Computed values

With r2SCAN with HSE06 band edges, we obtain for interstitial H in PbZrO3 (space group Pbam) (in the growth that favours it most) (remark: further charges may be stable) a defect formation energy E^f for a mid-gap Fermi level of 0.76 eV.
With r2SCAN with HSE06 band edges, we obtain for N incorporated on the Si sublattice in orthorhombic Ca₂Si (optimal growth conditions for forming the defect) a defect formation energy E^f for a mid-gap Fermi level of 1.29 eV.
With r2SCAN with HSE06 band edges, we obtain for F on O's site in Mg3ZnO4 (space group Cmmm) (site 4h at 0.25 0 0.5, in the growth that favours it most) (remark: further charges may be stable) a defect formation energy E^f for a mid-gap Fermi level of 0.19 eV.
Calculations on Sb on Te's site in BaTeO3 (space group P21/m) (in the growth that favours it most) with r2SCAN with HSE06 band edges (remark: further charges may be stable) yield a defect formation energy E^f for a mid-gap Fermi level of 1.12 eV.
Calculations on Fe on Zn's site in Sr9Cu2Zn4O14 (space group C2/m) (site 4i at 0.39 0 0.8, in the growth that favours it most) with r2SCAN with HSE06 band edges yield a defect formation energy E^f for a mid-gap Fermi level of 0.41 eV.
With r2SCAN+rVV10 with HSE06 band edges, we obtain for N on Se's site in 3R-MoSe2 (space group R3m) (site 3a at 0 0 0.25, in the growth that favours it most) a defect formation energy E^f for a mid-gap Fermi level of 1.07 eV.
Calculations on Cu at an interstitial site in diamond cubic Si (space group Fd3̄m) (optimal growth conditions for forming the defect) with r2SCAN with HSE06 band edges yield a defect formation energy E^f for a mid-gap Fermi level of 1.53 eV.
Calculations on H at an interstitial site in inverse spinel Zn₂SnO₄ (space group Imma) (optimal growth conditions for forming the defect) with r2SCAN with HSE06 band edges yield a defect formation energy E^f for a mid-gap Fermi level of 0.03 eV.
With r2SCAN with HSE06 band edges, we obtain for Zr incorporated on the Sc sublattice in B1 ScN (optimal growth conditions for forming the defect) (remark: further charges may be stable; Its formation energy is below zero at every Fermi level, so either the crystal takes up this defect in bulk, or a competing phase that would limit it isn't listed) a defect formation energy E^f for a mid-gap Fermi level of -0.79 eV.
With r2SCAN+rVV10 with HSE06 band edges, we obtain for F incorporated on the Se sublattice in ordered ZnTe₀.₂₅Se₀.₇₅ (space group R3m) (at (0, 0, 0.56) on Wyckoff site 3a, growth optimized to form this defect) a defect formation energy E^f for a mid-gap Fermi level of 1.62 eV.
Calculations on a vacant Ag site in AgScS₂ (space group P3̄m1) (optimal growth conditions for forming the defect) with r2SCAN with HSE06 band edges yield a defect formation energy E^f for a mid-gap Fermi level of -0.22 eV.
With r2SCAN with HSE06 band edges, we obtain for S vacancy in AgCuHgSiS4 (space group I-4) (in the growth that favours it most) (remark: further charges may be stable) a defect formation energy E^f for a mid-gap Fermi level of 1.27 eV.
Calculations on interstitial Sn in TiSnO3 (space group P21/m) (in the growth that favours it most) with r2SCAN+rVV10 with HSE06 band edges (remark: further charges may be stable) yield a defect formation energy E^f for a mid-gap Fermi level of 3.36 eV.
With r2SCAN with HSE06 band edges, we obtain for H at an interstitial site in AgGeSiP₃ (space group Cm) (optimal growth conditions for forming the defect) (remark: further charges may be stable) a defect formation energy E^f for a mid-gap Fermi level of 1.41 eV.
With r2SCAN+rVV10 with HSE06 band edges, we obtain for the Po self-interstitial in GaPoBr (space group P2₁/c) (optimal growth conditions for forming the defect) (remark: further charges may be stable) a defect formation energy E^f for a mid-gap Fermi level of 2.01 eV.
Calculations on H at an interstitial site in hexagonal Y₂O₂S (optimal growth conditions for forming the defect) with r2SCAN with HSE06 band edges (remark: further charges may be stable) yield a defect formation energy E^f for a mid-gap Fermi level of 1.63 eV.